LAK run on HgZnTe2 (P3m1) finished: unit cell volume (4 atoms) = 135.5 Å³
r²SCAN run on Zr3Ag5 (P4/mmm) finished: unit cell volume = 155.8 Å³, number of formula units Z = 1, volume per atom = 19.48 Å³
r2SCAN+rVV10 run on Nd4PmTm3Se8 (R-3m) finished: unit cell volume (hexagonal axes) = 1183 Å³, number of formula units Z = 3
GGA-PBEsol run on Pd4Ag2ZnGa (P4/mmm) finished: unit cell volume = 117.7 Å³, number of formula units Z = 1
HSE run on orthorhombic ZnBeS2 (Pmn21) finished: unit cell volume (8 atoms) = 135.3 Å³, volume per atom = 16.91 Å³
r2SCAN+rVV10 run on Rb3TiBr7 (Cm) finished: unit cell volume (22 atoms) = 783.9 Å³
r²SCAN run on InBF4 (Pnma) finished: unit cell volume (Z = 4) = 369.6 Å³, volume per atom = 15.40 Å³
r²SCAN run on orthorhombic Hf2N (Pnnm) finished: unit cell volume = 91.90 Å³, number of atoms in the cell = 6